monoclinic Mg2Sc2Se5 (space group P2/m)
functional: r2SCAN+rVV10
conventional cell volume: 1605 Å³
number of formula units Z: 8

C42H24N16Te2 (space group P-1)
functional: r2SCAN+rVV10
remark: doubtful: the cell isn't fully relaxed
conventional cell volume: 992.5 Å³
number of formula units Z: 1

tetragonal ZrPd5As (space group P4/mmm)
functional: r²SCAN
conventional cell volume: 114.5 Å³
number of atoms in the cell: 7

hexagonal BiTeF (space group P6_3mc)
functional: r²SCAN
conventional cell volume: 167.5 Å³
number of formula units Z: 2
volume per atom: 27.91 Å³

rhombohedral MgPb3S3Se (space group R3m)
functional: BLYP
conventional cell volume (hexagonal axes): 658.6 Å³
number of formula units Z: 3

hexagonal TaSn2 (space group P6_222)
functional: PET-OMAD-S (machine-learned potential)
conventional cell volume: 181.1 Å³
number of formula units Z: 3
volume per atom: 20.13 Å³

orthorhombic PdS2 (space group Pbca)
functional: revPBE
remark: it relaxed far from the starting structure
conventional cell volume (Z = 4): 417.1 Å³

cubic aluminum (space group Fm-3m)
functional: PET-OMat-S (machine-learned potential)
conventional cell volume: 65.70 Å³
number of atoms in the cell: 4

Y2Sc2AlN5 (space group R3m)
functional: CAM-B3LYP+SOC
conventional cell volume (hexagonal axes): 360.5 Å³
number of atoms in the cell: 30
volume per atom: 12.02 Å³

YHfZr2 (space group P3m1)
functional: GGA-PBE
conventional cell volume (12 atoms): 299.3 Å³

Cd2SeTe (space group R3m)
functional: AM05
conventional cell volume (hexagonal axes, 12 atoms): 380.6 Å³

orthorhombic CaVO3 (space group Cmcm)
functional: r²SCAN
conventional cell volume (Z = 4): 333.4 Å³

trigonal SiSn (space group P-3m1)
functional: revPBE
conventional cell volume: 112.5 Å³
number of formula units Z: 2

cubic Li4HF3 (space group Pm-3m)
functional: GGA-PBEsol
conventional cell volume (Z = 1): 64.41 Å³

monoclinic CoNiSi2 (space group P2_1)
functional: PET-OMAD-S (machine-learned potential)
conventional cell volume (8 atoms): 86.33 Å³

tetragonal La2Ru2GeSi (space group P4mm)
functional: r²SCAN
conventional cell volume: 131.4 Å³
number of formula units Z: 1
volume per atom: 21.90 Å³

Sn2C (space group I-4m2)
functional: SOGGA11
conventional cell volume: 260.0 Å³
number of formula units Z: 4
volume per atom: 21.66 Å³

bcc cesium
functional: r²SCAN
conventional cell volume: 246.1 Å³
number of atoms in the cell: 2
volume per atom: 123.1 Å³

hexagonal TiZn2 (space group P6_3/mmc)
functional: SevenNet-0 (machine-learned potential)
conventional cell volume: 182.7 Å³
number of formula units Z: 4

InBAsSb (space group R3m)
functional: MACE-MPA-0 (machine-learned potential)
conventional cell volume (hexagonal axes, Z = 3): 286.7 Å³

Ca3NSb (space group Pm-3m)
functional: optB88-vdW
conventional cell volume (5 atoms): 114.8 Å³

orthorhombic Ca2Pd2Ag (space group Immm)
functional: r²SCAN
conventional cell volume: 218.0 Å³
number of formula units Z: 2

Sr2YAlO5 (space group P21)
functional: r²SCAN
conventional cell volume (Z = 2): 267.5 Å³

tetragonal CaZr2Ir2 (space group I4/mmm)
functional: GGA-PBEsol
conventional cell volume: 219.2 Å³
number of atoms in the cell: 10
volume per atom: 21.92 Å³